crystal  symmetry  case  theory  remark  result
Mg4IrPtAl2  P-6m2, No. 187  +2% biaxial strain in the (0001) plane  HSE06  doubtful  energy relative to the unstrained cell 10.04 meV/atom
In2Ga5PSb6  R3m, No. 160  +3.6% uniaxial strain along [0001], other dimensions held  N12  -  energy relative to the unstrained cell 10.91 meV/atom; uniaxial stress, positive in tension 3.370 GPa
SmYCo  Immm, No. 71  +1% biaxial strain in the (100) plane  MACE-MPA-0 (machine-learned potential)  -  energy relative to the unstrained cell 1.081 meV/atom; mean in-plane stress, positive in tension 0.674 GPa
CaBi  P6_3/mmc, No. 194  -0.8% biaxial strain in the (0001) plane  r²SCAN+SOC  doubtful  energy relative to the unstrained cell 1.126 meV/atom
BaSrCdAs2  Cmc2_1, No. 36  -1% biaxial strain in the (001) plane  PET-OMat-S (machine-learned potential)  -  energy relative to the unstrained cell 1.467 meV/atom; mean in-plane stress, positive in tension -0.774 GPa
Ag2Ga2S3Te  C2, No. 5  +1.5% biaxial strain in the (010) plane, other dimensions held  PBEsol  -  energy relative to the unstrained cell 4.286 meV/atom; mean in-plane stress, positive in tension 1.934 GPa
Pb4SnS3Se2  I4/mmm, No. 139  -1% uniaxial strain along [110]  PBEsol  -  energy relative to the unstrained cell 1.264 meV/atom; uniaxial stress, positive in tension -1.510 GPa
wurtzite CdSe  -  +2% biaxial strain in the (10-10) plane, other dimensions held  TPSS  -  energy relative to the unstrained cell 6.774 meV/atom; mean in-plane stress, positive in tension 1.852 GPa
Pb3Si3N8  P-6  +1.6% biaxial strain in the (0001) plane  PBEsol  -  energy relative to the unstrained cell 4.565 meV/atom; mean in-plane stress, positive in tension 3.450 GPa
MgGeP2O8  C2/m, No. 12  +2% uniaxial strain along [001]  SevenNet-0+D3(BJ) (machine-learned potential)  -  energy relative to the unstrained cell 1.415 meV/atom; uniaxial stress, positive in tension 2.105 GPa
Zn2In2S5  R3m  -2.25% biaxial strain in the (11-20) plane  SevenNet-l3i5+D3(BJ) (machine-learned potential)  -  energy relative to the unstrained cell 6.032 meV/atom; mean in-plane stress, positive in tension -1.916 GPa
CaY2ZrO6  R3, No. 146  +6.75% shear strain between [0001] and [11-20]  PBEsol  -  energy relative to the unstrained cell 12.26 meV/atom; shear stress 4.195 GPa